BaCu2SiS4 in #23, electrons in the conduction band
functional: r2SCAN with spin–orbit coupling
max. power factor/τ (Seebeck magnitude ≥ 100 μV/K, T = 300 K): 2.9 ×10¹⁰ W/(m K² s)
max. power factor/τ (Seebeck magnitude ≥ 100 μV/K, T = 600 K): 11 ×10¹⁰ W/(m K² s)

BaCdAsF in #129, electrons in the conduction band
functional: r2SCAN with spin–orbit coupling
max. power factor/τ (Seebeck magnitude ≥ 100 μV/K, T = 900 K): 17 ×10¹⁰ W/(m K² s)

Zn5SeS4 in #119, hole-type charge carriers
functional: r2SCAN with spin–orbit coupling
max. power factor/τ (Seebeck magnitude ≥ 100 μV/K, T = 300 K): 8.6 ×10¹⁰ W/(m K² s)

Cu2ZnSiTe2S2 in #5, electrons in the conduction band
functional: HSE06 with spin–orbit coupling
maximum PF/τ at 300 K: 5.8 ×10¹⁰ W/(m K² s)
maximum PF/τ at 600 K: 22 ×10¹⁰ W/(m K² s)
maximum PF/τ at 900 K: 43 ×10¹⁰ W/(m K² s)

AgSc(SO4)2 in #12, hole-type charge carriers
functional: HSE06 with spin–orbit coupling
maximum PF/τ at 300 K: 11 ×10¹⁰ W/(m K² s)
maximum PF/τ at 600 K: 11 ×10¹⁰ W/(m K² s)
maximum PF/τ at 900 K: 9.1 ×10¹⁰ W/(m K² s)

K3BaCu7S6 in C2/m, electrons
functional: HSE06 with spin–orbit coupling
maximum PF/τ at 300 K: 7.2 ×10¹⁰ W/(m K² s)
maximum PF/τ at 600 K: 14 ×10¹⁰ W/(m K² s)
maximum PF/τ at 900 K: 20 ×10¹⁰ W/(m K² s)

CaGeSe2 in Pm, electrons
functional: HSE06 with spin–orbit coupling
maximum PF/τ at 300 K: 5.0 ×10¹⁰ W/(m K² s)
maximum PF/τ at 600 K: 19 ×10¹⁰ W/(m K² s)
maximum PF/τ at 900 K: 43 ×10¹⁰ W/(m K² s)

CaAl4O7 in C2/c, electrons
functional: r2SCAN with spin–orbit coupling
maximum PF/τ at 300 K: 2.8 ×10¹⁰ W/(m K² s)
maximum PF/τ at 600 K: 7.6 ×10¹⁰ W/(m K² s)
maximum PF/τ at 900 K: 14 ×10¹⁰ W/(m K² s)

caesium lead fluoride in #161, hole-type charge carriers
functional: r2SCAN with spin–orbit coupling
max. power factor/τ (Seebeck magnitude ≥ 100 μV/K, T = 600 K): 9.4 ×10¹⁰ W/(m K² s)
max. power factor/τ (Seebeck magnitude ≥ 100 μV/K, T = 900 K): 20 ×10¹⁰ W/(m K² s)

Bi4O7 in #2, electrons in the conduction band
functional: HSE06 with spin–orbit coupling
maximum PF/τ at 300 K: 5.4 ×10¹⁰ W/(m K² s)
maximum PF/τ at 600 K: 11 ×10¹⁰ W/(m K² s)
maximum PF/τ at 900 K: 14 ×10¹⁰ W/(m K² s)

calcium magnesium dioxide in #62, hole-type charge carriers
functional: r2SCAN with spin–orbit coupling
maximum PF/τ at 300 K: 24 ×10¹⁰ W/(m K² s)
maximum PF/τ at 600 K: 55 ×10¹⁰ W/(m K² s)
maximum PF/τ at 900 K: 73 ×10¹⁰ W/(m K² s)

KH4F5 in #88, hole-type charge carriers
functional: r2SCAN with spin–orbit coupling
remark: The holes are so heavy that they may hop rather than move in bands, which the calculation assumes
maximum PF/τ at 300 K: 5.0 ×10¹⁰ W/(m K² s)
maximum PF/τ at 600 K: 4.2 ×10¹⁰ W/(m K² s)
maximum PF/τ at 900 K: 3.7 ×10¹⁰ W/(m K² s)

Ag2CdSiTe3S in #8, hole-type charge carriers
functional: HSE06 with spin–orbit coupling
max. power factor/τ (Seebeck magnitude ≥ 100 μV/K, T = 300 K): 8.5 ×10¹⁰ W/(m K² s)

ZnInAlSe4 in #82, electrons in the conduction band
functional: HSE06 with spin–orbit coupling
maximum PF/τ at 300 K: 2.3 ×10¹⁰ W/(m K² s)
maximum PF/τ at 600 K: 8.9 ×10¹⁰ W/(m K² s)
maximum PF/τ at 900 K: 19 ×10¹⁰ W/(m K² s)

θ-Al2O3 in C2/m, holes
functional: HSE06 with spin–orbit coupling
maximum PF/τ at 300 K: 9.3 ×10¹⁰ W/(m K² s)
maximum PF/τ at 600 K: 23 ×10¹⁰ W/(m K² s)
maximum PF/τ at 900 K: 33 ×10¹⁰ W/(m K² s)

La(SeO3)F in P21/m, holes
functional: r2SCAN with spin–orbit coupling
maximum PF/τ at 300 K: 10 ×10¹⁰ W/(m K² s)
maximum PF/τ at 600 K: 23 ×10¹⁰ W/(m K² s)
maximum PF/τ at 900 K: 31 ×10¹⁰ W/(m K² s)